Calculated properties

rutile VO2 (P42/mnm) by revTPSS => total magnetic moment 1.00 μB/formula unit
La2ZrO5 (C2/m) by PBE => total magnetic moment 0.00 μB/formula unit
Na2SnO3 (C2/m) by r2SCAN+rVV10 => total magnetic moment 0.00 μB/formula unit
NiV11O18 (P1) by HSE06 => total magnetic moment 3.0 μB/formula unit
MnGa2F6 (C2/c) by r2SCAN => total magnetic moment 0.00 μB/formula unit
Ba2ScTeO6 (Fm-3m) by r2SCAN => total magnetic moment 0.00 μB/formula unit
La2FeAlO6 (Fm-3m) by PBEsol (remark: another spin order may be lower) => total magnetic moment 1.0 μB/formula unit
NH4CuF3 (Fdd2) by r2SCAN+U => total magnetic moment 0.00 μB/formula unit
Y2ScH3O3 (Imm2) by r2SCAN => total magnetic moment 0.00 μB/formula unit
Rb2CO3 (P21/c) by r2SCAN+rVV10 => total magnetic moment 0.00 μB/formula unit
RaHfSe3 (Pnma) by r2SCAN+rVV10 => total magnetic moment 0.00 μB/formula unit
AgZn2InTe4 (I-42m) by HSE06+D3 => total magnetic moment 0.00 μB/formula unit
Rb3Co4F12 (P4/mmm) by r2SCAN => total magnetic moment 0.02 μB/formula unit
SnP2O7 (P63/m) by r2SCAN => total magnetic moment 0.00 μB/formula unit
CaCo2F6 (P-31m) by r2SCAN+U (remark: the magnetic order is undecided) => total magnetic moment 6.00 μB/formula unit
HgGeTe (Imm2) by r2SCAN+rVV10 => total magnetic moment 0.00 μB/formula unit
Ba2ScAs2 (Ibam) by PBEsol => total magnetic moment 0.00 μB/formula unit
Fe8Co3Rh5 (Pm-3m) by r2SCAN => total magnetic moment 36.54 μB/formula unit
ZnTe by LAK => total magnetic moment 0.00 μB/formula unit
Ni4Cu3 (I4/mmm) by r2SCAN (remark: other calculations of this phase find no net moment) => total magnetic moment 2.36 μB/formula unit
Pd3P2Se6S2 (P-3m1) by r2SCAN+rVV10 => total magnetic moment 0.00 μB/formula unit
CsRuF3 (P4/mmm) by r2SCAN => total magnetic moment 0.00 μB/formula unit
Rb2CrO4 (C2/m) by r2SCAN => total magnetic moment 0.00 μB/formula unit
NbTc2Ge (Fm-3m) by r2SCAN => total magnetic moment 0.00 μB/formula unit
NaCrTc2O6 (Cm) by r2SCAN+U => total magnetic moment 0.00 μB/formula unit
BeGa2SnP4 (I-42m) by r2SCAN => total magnetic moment 0.00 μB/formula unit
chalcopyrite AgAlS2 by HSE06 => total magnetic moment 0.00 μB/formula unit
Cu2MnFeS4 (I-42m) by r2SCAN => total magnetic moment 1.0 μB/formula unit
Ti2GeSi3 (Pmma) by PBEsol => total magnetic moment 0.00 μB/formula unit
Be3Bi2P4 (C2/c) by r2SCAN+rVV10 => total magnetic moment 0.00 μB/formula unit
MgB4N4 (P-3m1) by r2SCAN => total magnetic moment 0.00 μB/formula unit
Ru2TiAl (P4/mmm) by r2SCAN => total magnetic moment 0.00 μB/formula unit